DFT results

compound & space group & method & energy separation between the two highest valence bands [eV] \\
\hline
In$_6$CdBr$_8$ & R$\bar{3}$, rhombohedral & r2SCAN+rVV10 & 0.05 \\
SnIn$_2$Te & I$\bar{4}$2d, tetragonal & r2SCAN+rVV10 & 0.00 \\
CsKTlSb & Amm2 & r2SCAN+rVV10 & 0.28 \\
C$_{11}$H$_{11}$N$_3$ & C2, monoclinic & r2SCAN+rVV10 & 0.01 \\